Compound, Space group, Theory, Result
NbAg, Cmme, DFT-PBEsol, volume of the unit cell 135.9 Å³; number of atoms in the cell 8
Zr3Fe4Al12, P63/mmc, DFT-r2SCAN, cell volume V (38 atoms) 569.6 Å³
V2CrTa3C6, C2/m, PET-OMat-S (machine-learned potential), conventional cell volume (24 atoms) 243.9 Å³
DyOs2Si2, I4/mmm, DFT-r2SCAN, unit cell volume (Z = 2) 166.0 Å³
Sn2TeSe, P4/mmm, rev-vdW-DF2, conventional cell volume 119.8 Å³; number of formula units Z 1; volume per atom 29.95 Å³
InGaS2, P-3m1, PBE+D3(BJ), unit cell volume 190.8 Å³; number of formula units Z 2
BaPdO3, P63/mmc, DFT-r2SCAN, cell volume V (Z = 2) 148.1 Å³
Ge2BiGaTe5, P3m1, DFT (LDA), volume of the conventional unit cell (Z = 1) 241.8 Å³; volume per atom 26.87 Å³
Sr2NiRhGe2, Ibam, r2SCAN+rVV10, unit cell volume (24 atoms) 579.4 Å³; volume per atom 24.14 Å³
Y6SnGe2S3, C2/m, DFT-r2SCAN, unit cell volume 584.2 Å³; number of formula units Z 2; volume per atom 24.34 Å³
Ba2W3As3, P-6m2, r2SCAN+rVV10, volume of the unit cell 384.6 Å³; number of atoms in the cell 16
lutetium orthophosphate, P4/nbm, DFT-HSE06, cell volume 125.8 Å³; number of formula units Z 2
Cd4SSe2Te, Amm2, DFT-PBEsol, unit-cell volume 456.1 Å³; number of formula units Z 2
NbAuAl2, P4/mmm, DFT-r2SCAN, volume of the unit cell (4 atoms) 64.40 Å³
Th2(CN2)N2, P-3m1, DFT-r2SCAN, unit cell volume (7 atoms) 114.7 Å³
BaAgIn, Pnma, DFT-r2SCAN, cell volume V (Z = 4) 357.0 Å³; volume per atom 29.75 Å³